Calculated properties

formula	space group	case	theory	E_form [eV atom⁻¹]	experiment
CrSe4V	P-6m2, #187	-	r2SCAN+rVV10	-0.70	-
LaAs0.5V0.5O4	P21/c, #14	randomly mixed alloy	r²SCAN	-2.94	-
scheelite-type calcium selenate	-	-	HSE	-1.69	CaSeO4 (phase not stated): formation enthalpy -265.25 kcal/mol (298 K)
CeCs2GdS4	P-3m1, #164	-	r2SCAN+rVV10	-2.13	-
RbKN2F	C2/m	-	DFT-LDA	-1.36	-
C4CaCo4Sr	I422, #97	-	HSE	0.46	-
MoWPt4	Pmmm	1 + 1 superlattice	GGA-PBEsol	-0.38	-
Mo5S16	P1	-	r2SCAN+rVV10	-0.67	-